Computed values

| Formula | Space group | Case | Theory | Remark | Result |
|---|---|---|---|---|---|
| BAs(111)B grown on HgF$_2$(111) | - | - | r2SCAN+rVV10 | - | separation work 2.65 J/m2; shortest nearest-neighbor distance across the interface 1.32 angstrom; interface dipole potential step ΔV -1.34 eV |
| W$_2$TiO$_8$ | P$\bar{3}$m1 | - | r2SCAN+D3(BJ) | - | volume per atom 15.0 Å^3/atom |
| Pa$_2$YO$_6$ | Immm | - | r²SCAN | - | nearest-neighbour Pa–O distance 2.29 angstrom; nearest-neighbour Y–O distance 2.37 angstrom |
| amorphous Si78Al22 oxynitride with 37% N | - | - | a learned potential | - | mass density (ρ) 2.677 g/cm³; number density n 80.178 atoms/nm³; ⟨CN_cation⟩ 4.033 |
| TeO$_2$(110) grown on SrGeO$_3$(10$\bar{1}$) | - | - | r2SCAN+rVV10 | - | shortest nearest-neighbor distance across the interface 2.05 angstrom |
| Sn$_2$Al$_2$S$_5$ | Pna2$_1$ | - | r²SCAN | - | modulus of rigidity 16.6 GPa; Young's modulus 41.1 GPa; Poisson's ratio σ 0.24; calculated density 3.44 g/cm³; bulk modulus B 26.4 GPa; universal anisotropic index 0.59 |
| VTl$_2$BrCl$_5$ | Imm2 | - | r2SCAN+U+rVV10 | - | energy separation to the next valence band of the same spin 0.16 eV |
| CaY2O4 | Fd-3m | at 300 K | r²SCAN | - | 50% quantile of the κ$_L$-weighted phonon frequency distribution 60 1/cm; 90% quantile of the κ$_L$-weighted phonon frequency distribution 146 1/cm |
| MnICl$_3$ | P2$_1$/c | - | r2SCAN+U+rVV10 | - | maximum ρλ over the transport axes 446 ×10⁻¹⁶ Ω m² |
| Ti$_2$Se$_9$ | P$\bar{1}$ | - | r2SCAN+rVV10 and r2SCAN | - | electron Fröhlich coupling constant 1.78; electron polaron binding energy E$_p$ 27 meV; m*$_{pol}$ (electron) 2.0 m0; Fröhlich coupling constant α for holes 1.45; hole polaron binding energy 23 meV; polaron-renormalised hole mass 1.7 m0 |
| CdHo$_2$S$_4$ spinel | - | at 300 K | r2SCAN+rVV10 | - | 50% quantile of the κ$_L$-weighted phonon frequency distribution 27 1/cm; 90% quantile of the κ$_L$-weighted phonon frequency distribution 94 1/cm |
| GaSnS2 | I4/mcm | - | r²SCAN | has imaginary modes; without LO-TO splitting | highest optical phonon frequency at Γ 373 1/cm |
| RuAl(110) bonded to BaO(110) | - | - | r2SCAN+rVV10 with HSE06 band edges | - | n-type SBH 0.43 eV |
| ThFr$_2$F$_6$ | Immm | - | r²SCAN | - | r2SCAN-calculated gap in the absence of spin-orbit effects 6.73 eV |
| K$_2$HOCl | P2$_1$/m | +1% uniaxial strain along [001] | r²SCAN | - | volume per atom 21.0 Å^3/atom |
| Y6MgZn2 | Immm | - | r²SCAN | - | unscreened plasma frequency 1.63 eV; root-mean-square Fermi velocity 1.90 ×10⁵ m/s; ρλ 37.3 ×10⁻¹⁶ Ω m²; minimum plasma frequency 1.24 eV; maximum plasma frequency 1.96 eV; resistivity × MFP along the best axis 26.4 ×10⁻¹⁶ Ω m² |